First-principles data

With GGA-PBEsol, we obtain for LaMgPd2Zn in I-4m2 a volume of the conventional unit cell (10 atoms) of 197.1 Å³ and a volume per atom of 19.71 Å³.

Calculations on Nb2Pt2Se5Te3 in P3m1 with rev-vdW-DF2 yield a cell volume V of 282.2 Å³ and a number of formula units Z of 1.

With MACE-MPA-0+D3(BJ) (machine-learned potential), we obtain for RbScH4 in I-4m2 a unit cell volume of 188.0 Å³ and a number of formula units Z of 2.

With HSE06 hybrid DFT, we obtain for CdLuAsS in R3m a cell volume V (hexagonal axes) of 347.9 Å³ and a number of atoms in the cell of 12.